compound, symmetry, theory, MLIP ratio of the top to the bottom of the first phonon gap (1 if gapless), zero-point energy from a machine-learned potential [meV atom⁻¹], vibrational entropy at 298 K from a machine-learning potential [J/(mol K)]
KNaAl2Si2O8, P1, "a learned potential, harmonic, on a structure that the potential relaxed and DFT didn't", 1.02, 87.5, 246